First-principles data

* monoclinic CEr2Fe2Si2 (C2/m): r2SCAN Er 5d electron count per atom (filled states) 2.2, Fe 3d electron count per atom (filled states) 6.9, occupied Fe 3d band center relative to the Fermi level -2.37 eV, Si 3p electron count per atom (filled states) 3.0, occupied Si 3p band center relative to the Fermi level -3.26 eV, C 2p electron count per atom (filled states) 3.3
* monoclinic NbNi3P2 (Pm): r2SCAN Nb 4d electron count per atom (filled states) 4.5, occupied Nb 4d band center relative to the Fermi level -3.42 eV, Ni 3d electron count per atom (filled states) 8.9, occupied Ni 3d band center relative to the Fermi level -2.43 eV, P 3p electron count per atom (filled states) 3.7, occupied P 3p band center relative to the Fermi level -5.57 eV
* Ba2SnOF6 (Cc): r2SCAN Ba 5p electron count per atom (filled states) 5.9, normalized first moment of the occupied Ba 5p projected density of states about the VBM -9.18 eV, Sn 5s electron count per atom (filled states) 0.6, normalized first moment of the occupied Sn 5s projected density of states about the VBM -6.31 eV, Sn 5p electron count per atom (filled states) 0.8, normalized first moment of the occupied Sn 5p projected density of states about the VBM -3.76 eV
* orthorhombic FeSe2Zr6 (Pnnm): r2SCAN Zr 4d electron count per atom (filled states) 3.1, occupied Zr 4d band center relative to the Fermi level -1.74 eV, Fe 3d electron count per atom (filled states) 6.7, occupied Fe 3d band center relative to the Fermi level -2.31 eV, Se 4p electron count per atom (filled states) 4.4, occupied Se 4p band center relative to the Fermi level -5.31 eV
* orthorhombic PtSe2 (Pbca): r²SCAN+rVV10 Pt 5d electron count per atom (filled states) 8.7, normalized first moment of the occupied Pt 5d projected density of states about the VBM -2.99 eV, Se 4p electron count per atom (filled states) 4.2, normalized first moment of the occupied Se 4p projected density of states about the VBM -4.17 eV
* monoclinic Fe2Pd8Zn (C2/m): r2SCAN Fe 3d electron count per atom (filled states) 6.4, occupied Fe 3d band center relative to the Fermi level -3.96 eV, Pd 4d electron count per atom (filled states) 9.4, occupied Pd 4d band center relative to the Fermi level -2.86 eV, Zn 3d electron count per atom (filled states) 10, occupied Zn 3d band center relative to the Fermi level -7.08 eV
* triclinic Cs2O8PdS2 (P-1): r2SCAN O 2p electron count per atom (filled states) 4.9, normalized first moment of the occupied O 2p projected density of states about the VBM -3.58 eV
* orthorhombic C7Lu5Re2 (Cmmm): r2SCAN C 2p electron count per atom (filled states) 3.2, occupied C 2p band center relative to the Fermi level -4.43 eV
* MgInMoO4 (Imma): r²SCAN+U O 2p electron count per atom (filled states) 5.1, normalized first moment of the occupied O 2p projected density of states about the VBM -3.38 eV
* tetragonal BaMgSi2Zn (I-4m2): r2SCAN Ba 5p electron count per atom (filled states) 6.0, occupied Ba 5p band center relative to the Fermi level -13.79 eV, Zn 3d electron count per atom (filled states) 10, occupied Zn 3d band center relative to the Fermi level -7.65 eV, Si 3p electron count per atom (filled states) 3.9, occupied Si 3p band center relative to the Fermi level -2.72 eV
* monoclinic AsSe4U (P2/m): r²SCAN+rVV10 U 6d electron count per atom (filled states) 2.6, U 5f electron count per atom (filled states) 2.8, normalized first moment of the occupied U 5f projected density of states about the VBM -0.69 eV, As 4s electron count per atom (filled states) 1.9, normalized first moment of the occupied As 4s projected density of states about the VBM -9.64 eV, As 4p electron count per atom (filled states) 2.6
* tetragonal B2Fe5GaTi2 (P4/mbm): r2SCAN Ti 3d electron count per atom (filled states) 2.8, occupied Ti 3d band center relative to the Fermi level -2.43 eV, Fe 3d electron count per atom (filled states) 6.9, occupied Fe 3d band center relative to the Fermi level -2.49 eV, Ga 4s electron count per atom (filled states) 1.2, occupied Ga 4s band center relative to the Fermi level -7.68 eV
* hexagonal CCaCsFO3 (P-62m): r2SCAN F 2p electron count per atom (filled states) 5.8, normalized first moment of the occupied F 2p projected density of states about the VBM -2.83 eV
* La6FeSn2S14 (P3): r2SCAN La 5d electron count per atom (filled states) 1.7, La 4f electron count per atom (filled states) 0.2, normalized first moment of the occupied La 4f projected density of states about the VBM -2.28 eV, Fe 3d electron count per atom (filled states) 6.3, normalized first moment of the occupied Fe 3d projected density of states about the VBM -3.19 eV, Sn 5s electron count per atom (filled states) 1.1
* hexagonal NdP3O9·3H2O (P-6): r2SCAN O 2p electron count per atom (filled states) 5.0, normalized first moment of the occupied O 2p projected density of states about the VBM -2.90 eV
* orthorhombic AlRh5Sc6 (Immm): r2SCAN Sc 3d electron count per atom (filled states) 1.8, occupied Sc 3d band center relative to the Fermi level -2.45 eV, Rh 4d electron count per atom (filled states) 8.4, occupied Rh 4d band center relative to the Fermi level -2.84 eV, Al 3p electron count per atom (filled states) 2.5, occupied Al 3p band center relative to the Fermi level -2.60 eV